Calculated properties

## Y4TaN5 (I4, tetragonal)
Eliashberg theory (on r²SCAN's linear response, with PBEsol's spin-orbit correction) results
linear specific heat coefficient γel (r2SCAN, incl. any SOC correction): 7.92 mJ/(mol K²)
superconducting transition temperature from anisotropic Eliashberg theory in r2SCAN, including any correction for spin-orbit coupling: 2.6 K
total EPC strength: 0.52
r2SCAN superconducting transition temperature from isotropic Eliashberg theory including any spin-orbit correction: 2.6 K
relative spread of the superconducting gap over the Fermi surface (r2SCAN, with any SOC correction): 35 %
London magnetic penetration depth of the defect-free crystal (r2SCAN plus any SOC correction): 52 nm

## Cu4AgBe3 (P4/mmm, tetragonal), spin-orbit: if heavy
r²SCAN with the coupling to phonons results
linear specific heat coefficient γel (r2SCAN, incl. any SOC correction): 6.24 mJ/(mol K²)

## SrPtIn4 (Cmcm, orthorhombic)
Eliashberg theory (on r²SCAN's linear response, with PBEsol's spin-orbit correction) results
linear specific heat coefficient γel (r2SCAN, incl. any SOC correction): 6.84 mJ/(mol K²)
superconducting transition temperature from anisotropic Eliashberg theory in r2SCAN, including any correction for spin-orbit coupling: 0.2 K
r2SCAN electron-phonon coupling constant λ including any spin-orbit correction: 0.41
r2SCAN superconducting transition temperature from isotropic Eliashberg theory including any spin-orbit correction: 0.2 K
London magnetic penetration depth of the defect-free crystal (r2SCAN plus any SOC correction): 52 nm
intrinsic coherence length ξ0 (r²SCAN, SOC-corrected where applicable): 3473 nm

## CaLaPt2 (Amm2, orthorhombic)
Eliashberg theory (on r²SCAN's linear response, with PBEsol's spin-orbit correction) results
linear specific heat coefficient γel (r2SCAN, incl. any SOC correction): 6.13 mJ/(mol K²)
superconducting transition temperature from anisotropic Eliashberg theory in r2SCAN, including any correction for spin-orbit coupling: 0.0 K
r2SCAN electron-phonon coupling constant λ including any spin-orbit correction: 0.30
r2SCAN superconducting transition temperature from isotropic Eliashberg theory including any spin-orbit correction: 0.0 K
λ × mean-squared phonon energy: 38.7 meV²
α²F-weighted log-average phonon energy from r2SCAN, including any correction for SOC: 9.5 meV